Na2LuMoO4(PO4) in Ibca, N on O's site, site 16f at 0.04 0.13 0.77 by DD-RSH-CAM (remark: further charges may be stable) -> E(2+/3+) - E_VBM 3.19 eV, E_CBM - E(2+/3+) 5.00 eV, E(1+/2+) - E_VBM 3.40 eV, E_CBM - E(1+/2+) 4.79 eV, E(0/1+) - E_VBM 3.80 eV, E_CBM - E(0/1+) 4.39 eV
scheelite CaWO4, (112)-oriented surface, terminated by O over O by DFT (r2SCAN) -> occupied surface-state level above the bulk VBM 0.28 eV, mean tensile surface stress (τ_11 + τ_22)/2 0.7 N/m
MgZr5Sn3 in P63/mcm by DFT (r2SCAN) -> zz component of the Mg electric-field-gradient tensor in its principal axis system -1.54 ×10²¹ V/m², Mg quadrupolar asymmetry parameter η_Q 0.00, magnitude of C_Q(Mg) 7.43 MHz, highest Mg NQR frequency 2.23 MHz, zz component of the Sn electric-field-gradient tensor in its principal axis system -6.72 ×10²¹ V/m², Sn quadrupolar asymmetry parameter η_Q 0.57
Sr2MoO4 in Immm by r²SCAN+U -> incompressibility 142 GPa
rock-salt ThN in Fm-3m by DFT (r2SCAN) -> incompressibility 186 GPa; vs measured: bulk modulus = 175 GPa (NaCl-type, synchrotron XRD)
Ba2Co2OSe2F2 in I4/mmm by DFT (r2SCAN) -> E_f -2.2 eV atom⁻¹
Sr2ZnAs2 in Ibam by r²SCAN+rVV10 -> ratio of bulk to shear moduli (K/G) 1.76, compressional wave velocity 4.28 km/s, shear sound velocity 2.43 km/s, Debye sound velocity v_D 2.70 km/s, Debye temp. 270 K, minimum lattice thermal conductivity 0.57 W/m-K
η′-Cu6Sn5(100)/cubic Ge(110) by r²SCAN+rVV10 (remark: this method failed a lab check: work of separation) -> work of separation per unit area 1.74 J/m^2
FeRh4Al3 in P4/mmm by DFT (r2SCAN) -> zz component of the Fe electric-field-gradient tensor in its principal axis system 2.90 ×10²¹ V/m², Fe quadrupolar asymmetry parameter η_Q 0.00, zz component of the Rh electric-field-gradient tensor in its principal axis system -1.70 ×10²¹ V/m², Rh quadrupolar asymmetry parameter η_Q 0.39
Mn(HSO4)2 in P21/c by r²SCAN+U -> hull distance 0.0 meV/atom, density 2.63 g/cc; vs measured: density = 2.389 g/cm³ (298 K, pycnometry)
ScTa2In4 in I4/mmm by DFT (PBEsol) -> DOS within ~0.2 eV of E_F 0.486 states/eV per atom
Cs3LaSb2O6 in P-3m1 by DFT (r2SCAN) -> electron effective mass m* 1.90 m₀
FeSb2F8 in P-1 by r²SCAN+U+rVV10 -> magnetic moment 0.0 μB per atom
Au3NbTe2Se2 in Cmm2, holes by HSE06+SOC -> maximum S²σ/τ at 300 K 5.9 ×10¹⁰ W/(m K² s), maximum S²σ/τ at 600 K 21 ×10¹⁰ W/(m K² s), maximum S²σ/τ at 900 K 38 ×10¹⁰ W/(m K² s)
LaNiCuGa in R3m by DFT (r2SCAN) -> L* (CIELAB colour) 78, CIE 1976 a* coordinate 4, b* value 4, CIELAB chroma C* 6
hexagonal Hf(0001)/stannite Cu2CdGeTe4(103) stack by r²SCAN+rVV10 with HSE06 band edges (remark: this method failed a lab check: a barrier's change between two metals on one substrate) -> E_c − E_F at the interface 0.48 eV, E_F − E_v at the interface 0.04 eV
PaS4I in P21/m by r²SCAN+rVV10 -> energy offset between the first and second valence bands 0.30 eV
GeS2 in Fdd2, under uniaxial strain of +1.6% in the [010] direction, other dimensions fixed by DFT (r2SCAN) -> lowest zone-centre optic mode frequency (negative when imaginary) 35.69 cm-1
Sr3CuAg2As3 in R32 by hybrid DFT (HSE06) (remark: without LO-TO splitting) -> highest-frequency Γ mode without LO–TO splitting 212 cm-1
Tb2SnS5 in Pbam by hybrid DFT (HSE06) -> conductivity-to-relaxation-time ratio (undoped, a direction, 600 K) 0.00044 ×10¹⁸ per Ω m s, conductivity-to-relaxation-time ratio (undoped, a direction, 900 K) 0.016 ×10¹⁸ per Ω m s, intrinsic electrical conductivity in the b direction divided by the relaxation time at 600 K 0.00078 ×10¹⁸ per Ω m s, intrinsic electrical conductivity in the b direction divided by the relaxation time at 900 K 0.031 ×10¹⁸ per Ω m s, undoped conductivity σ along lattice vector c divided by scattering time τ at 600 K 0.00096 ×10¹⁸ per Ω m s, undoped conductivity σ along lattice vector c divided by scattering time τ at 900 K 0.038 ×10¹⁸ per Ω m s
ZrVSe4 in C2/m by r²SCAN+SOC -> spin contribution to the magnetization 0.09 T
Ca4MgTe5 in R-3m by r²SCAN+rVV10 -> vibrational Helmholtz free energy at 50 K 23 meV/atom, vibrational Helmholtz free energy at 100 K 17 meV/atom, vibrational Helmholtz free energy at 200 K -7 meV/atom, vibrational Helmholtz free energy at 298 K -44 meV/atom, vibrational Helmholtz free energy at 600 K -198 meV/atom, vibrational Helmholtz free energy at 1000 K -463 meV/atom
Mn4GaSiC2 in P-6m2 by DFT (r2SCAN) -> average Bader volume of Mn 9.4 Å³, average Bader volume of Ga 15.8 Å³, average Bader volume of Si 15.1 Å³, average Bader volume of C 9.1 Å³
Cu5Ag in P4/mmm by DFT (r2SCAN) -> Cu–Cu nearest-neighbor distance 2.50 Å, Ag–Ag nearest-neighbor distance 2.67 Å